Calculated properties

Compound & Space group & Method & Result \\
\hline
NbCsS3 & P2_1/m & r2SCAN+rVV10 & effective hole mass parallel to b 0.48 m₀; mh at 3° to [100] 1.6 m₀; valence-band hole effective mass at an angle of 3° to the reciprocal axis c* 3.9 m₀ \\
BiLaOSe2 & P4/nmm & r2SCAN+rVV10 & basal-plane hole effective mass 0.15 m₀; mh* along c 21 m₀ \\
mercurous azide & P2_1/c & r2SCAN+rVV10 & effective hole mass parallel to b 0.44 m₀; mh at 7° to [100] 0.83 m₀; valence-band hole effective mass at an angle of 7° to the reciprocal axis c* 11 m₀ \\
In2AlN3 & Cmc21 & r²SCAN & hole effective mass along the a axis 1.6 m₀; effective hole mass parallel to b 1.7 m₀; mh* along c 2.3 m₀ \\
ReThKN4 & P2_1/m & r²SCAN & hole effective mass along the a axis 4.4 m₀; effective hole mass parallel to b 6.5 m₀ \\
Rb2SeI4 & I4/mmm & r2SCAN+rVV10 & basal-plane hole effective mass 3.3 m₀; mh* along c 27 m₀ \\
CoNa2Se2 & Ibam & r²SCAN & mh* along c 0.93 m₀; hole effective mass along the a axis 1.8 m₀ \\
chromium trifluoride & C2/m & r2SCAN+U+rVV10 & mh at 15° to [100] 11 m₀; effective hole mass parallel to b 11 m₀; valence-band hole effective mass at an angle of 15° to the reciprocal axis c* 22 m₀ \\
Pu3PaK3Se8 & R-3m & r2SCAN+rVV10 & basal-plane hole effective mass 42 m₀ \\
CuIn3Sb2Te2 & P-4m2 & r2SCAN+rVV10 & basal-plane hole effective mass 0.57 m₀; mh* along c 0.58 m₀ \\
MgCuRb2Cl5 & Cmc2_1 & r2SCAN+rVV10 & hole effective mass along the a axis 1.6 m₀; mh* along c 23 m₀ \\
HfLi2Rb2Te4 & C222 & r2SCAN+rVV10 & effective hole mass parallel to b 0.54 m₀; mh* along c 0.77 m₀; hole effective mass along the a axis 0.91 m₀ \\
K3ScCr2Se6 & C2/m & r²SCAN & hole effective mass along the a axis 0.90 m₀; effective hole mass parallel to b 0.92 m₀; out-of-plane hole effective mass (⊥ ab) 5.2 m₀ \\
CoRbBr3 & P6_3/mmc & r2SCAN+U+rVV10 & basal-plane hole effective mass 1.8 m₀; mh* along c 3.5 m₀ \\
Bi3O10As2 & P-1 & r²SCAN & m*h (6° off [111]) 1.6 m₀; mh at 20° to [100] 3.6 m₀; m*h (18° off [01−1]) 14 m₀ \\
TcRb2Cl5F & I4mm & r2SCAN+rVV10 & basal-plane hole effective mass 4.0 m₀; mh* along c 2.3 m₀ \\
InMgCuTe3 & Cm & r2SCAN+rVV10 & effective hole mass parallel to b 0.23 m₀; hole effective mass at 3° from the c axis 0.97 m₀; hole effective mass mh* at 3° from the (100) normal 13 m₀ \\
WYN3 & Ama2 & r²SCAN & hole effective mass along the a axis 0.39 m₀; effective hole mass parallel to b 6.6 m₀; mh* along c 9.1 m₀ \\
MoSc2Na2O6 & C2/m & r2SCAN+U & mh at 18° to [100] 1.8 m₀; effective hole mass parallel to b 3.6 m₀; valence-band hole effective mass at an angle of 18° to the reciprocal axis c* 4.4 m₀ \\
C10H11BrO & P2_1 & r2SCAN+rVV10 & effective hole mass parallel to b 2.4 m₀; mh at 3° to [100] 5.8 m₀; valence-band hole effective mass at an angle of 3° to the reciprocal axis c* 20 m₀ \\
Ti2Al2BaO8 & P-3 & r²SCAN & basal-plane hole effective mass 11 m₀; mh* along c 2.3 m₀ \\
hexagonal RbMgF3 & P63/mmc & r²SCAN & basal-plane hole effective mass 8.4 m₀; mh* along c 33 m₀ \\
potassium pentafluorotellurate & Pbcm & r²SCAN & mh* along c 3.9 m₀; hole effective mass along the a axis 4.2 m₀; effective hole mass parallel to b 4.6 m₀ \\
KLiSbBr6 & P312 & r2SCAN+rVV10 & basal-plane hole effective mass 12 m₀ \\
lanthanum sesquichloride & C2/m & r2SCAN+rVV10 & effective hole mass parallel to b 1.9 m₀; hole effective mass along [10−1] 4.9 m₀; valence-band hole effective mass at an angle of 24° to the reciprocal axis c* 8.6 m₀ \\
ZnSr2SbAs & Cmc2_1 & r2SCAN+rVV10 & hole effective mass along the a axis 0.11 m₀; effective hole mass parallel to b 0.57 m₀; mh* along c 0.64 m₀ \\
Sr2ScInS5 & Cmc21 & r²SCAN & mh* along c 0.75 m₀; hole effective mass along the a axis 1.5 m₀; effective hole mass parallel to b 2.3 m₀ \\
CsPd2F5 & Imma & r²SCAN & hole effective mass along the a axis 0.51 m₀; mh* along c 14 m₀; effective hole mass parallel to b 21 m₀ \\
V2BaNa2O7 & R32 & r²SCAN & basal-plane hole effective mass 11 m₀; mh* along c 6.3 m₀ \\
Ag2NaK3H6 & P-3m1 & r²SCAN & basal-plane hole effective mass 1.3 m₀; mh* along c 5.8 m₀ \\
Rb3MnIn3Br8 & R-3m & r2SCAN+U+rVV10 & basal-plane hole effective mass 1.3 m₀; mh* along c 7.6 m₀ \\
C26H39Cl2N2O4Sc & C2 & r2SCAN+rVV10 & effective hole mass parallel to b 17 m₀; hole effective mass along the a axis 28 m₀ \\